Computed values

Q: What does r2SCAN+SOC give for AgAlP2Se6 (space group C2)?
A: The undoped Seebeck coefficient with scattering by density of states (900 K) is -752 μV/K.

Q: What does r2SCAN+SOC give for chalcopyrite copper gallium diselenide (remark: The undoped crystal's own electrons and holes change the coefficient by 10 μV/K or more up to 10¹⁸ per cm³ at 600 K and up to 10¹⁹ at 900 K, and the second set's often at heavier doping and lower temperature too. Those values, of which some even have their sign reversed, hang on the gap, and on giving electrons and holes the same relaxation time. r2SCAN usually makes a gap too narrow. HSE06 gives these bands a gap of 1.30 eV)?
A: The undoped Seebeck coefficient with scattering by density of states (300 K) is -899 μV/K, the undoped Seebeck coefficient with scattering by density of states (600 K) is -436 μV/K and the undoped Seebeck coefficient with scattering by density of states (900 K) is -275 μV/K.

Q: What does HSE06+SOC give for iridarsenite (iridium diarsenide) (space group P21/c)?
A: The undoped Seebeck coefficient with scattering by density of states (600 K) is 801 μV/K and the undoped Seebeck coefficient with scattering by density of states (900 K) is 499 μV/K.

Task: estimate the HSE06+SOC result for ZrRh3B (space group Pm-3m).
Answer: undoped Seebeck coefficient with scattering by density of states (300 K) -2 μV/K, undoped Seebeck coefficient with scattering by density of states (600 K) 1 μV/K and undoped Seebeck coefficient with scattering by density of states (900 K) -5 μV/K

Task: estimate the HSE06+SOC result for Si (silicon).
Answer: undoped Seebeck coefficient with scattering by density of states (600 K) -58 μV/K and undoped Seebeck coefficient with scattering by density of states (900 K) -12 μV/K

Q: What does r2SCAN+SOC give for TmTlSe2 (space group R-3m)?
A: The undoped Seebeck coefficient with scattering by density of states (900 K) is 680 μV/K.

Task: estimate the r2SCAN+SOC result for InBi3S6 (space group Cmc21) (remark: The undoped crystal's own electrons and holes change the coefficient by 10 μV/K or more up to 10¹⁸ per cm³ at 900 K, and the second set's often at heavier doping and lower temperature too. Those values hang on the gap, and on giving electrons and holes the same relaxation time. r2SCAN usually makes a gap too narrow. HSE06 gives these bands a gap of 1.46 eV).
Answer: undoped Seebeck coefficient with scattering by density of states (600 K) -779 μV/K and undoped Seebeck coefficient with scattering by density of states (900 K) -533 μV/K

Task: estimate the r2SCAN+SOC result for ZrS3 (zirconium trisulfide) (space group P21/m).
Answer: undoped Seebeck coefficient with scattering by density of states (900 K) -690 μV/K

Task: estimate the HSE06+SOC result for Ir5Sc2SiB2 (space group P4/mbm).
Answer: undoped Seebeck coefficient with scattering by density of states (300 K) -19 μV/K, undoped Seebeck coefficient with scattering by density of states (600 K) -35 μV/K and undoped Seebeck coefficient with scattering by density of states (900 K) -47 μV/K

Q: What does r2SCAN+SOC give for ZnHgSe2 (space group I-42d) (remark: The undoped crystal's own electrons and holes change the coefficient by 10 μV/K or more up to 10¹⁸ per cm³ at 600 K and up to 10¹⁹ at 900 K, and the second set's often at heavier doping and lower temperature too. Those values, of which some even have their sign reversed, hang on the gap, and on giving electrons and holes the same relaxation time. r2SCAN usually makes a gap too narrow. HSE06 gives these bands a gap of 0.92 eV)?
A: The undoped Seebeck coefficient with scattering by density of states (300 K) is -629 μV/K, the undoped Seebeck coefficient with scattering by density of states (600 K) is -294 μV/K and the undoped Seebeck coefficient with scattering by density of states (900 K) is -187 μV/K.

Q: What does HSE06+SOC give for MgCd3Te4 (space group Amm2)?
A: The undoped Seebeck coefficient with scattering by density of states (900 K) is -914 μV/K.

Task: estimate the HSE06+SOC result for OsSi2 (space group C2/m).
Answer: undoped Seebeck coefficient with scattering by density of states (300 K) -139 μV/K, undoped Seebeck coefficient with scattering by density of states (600 K) -59 μV/K and undoped Seebeck coefficient with scattering by density of states (900 K) -21 μV/K